DFT results

PdNi (Pmmn) by vdW-DF-cx (remark: another spin order may be lower) => net moment 1.02 μB/formula unit
CsBa₂Th₂NbO₉ (#164) by HSE06 => total magnetic moment 0.00 μB/formula unit
TmBi2O4I (P4/mmm) by HSE06 (remark: other calculations of this phase find no net moment) => total magnetic moment per formula unit 2.0 μB
HoSb₂O₄Cl (#123) by TASK (remark: another spin order may be lower) => net moment per formula unit 4.0 μB
Fe₂Al (#140) by r2SCAN+rVV10 (remark: another spin order may be lower) => net moment 4.91 μB/formula unit
KFeH₄P₄O₁₄ (#2) by r2SCAN+U+rVV10 => total magnetic moment 0.00 μB per formula unit
NbSiB (#63) by r2SCAN => magnetic moment 0.00 μB per formula unit
TiTaCoAl₅ (#123) by AM05 (remark: not the ground state) => net magnetic moment 1.91 μB per formula unit
Li₃Cr₂VO₆ (#12) by r2SCAN+U (remark: the magnetic order is undecided) => total magnetization per formula unit 4.00 μB
KCuSnTe₂ (#62) by r2SCAN+rVV10 => net moment 0.00 μB/formula unit
Ti₃Ag (#221) by r2SCAN => total spin moment 0.00 μB/formula unit
Ni2MoO5 (I41/amd) by r2SCAN+U => total magnetization per formula unit 0.00 μB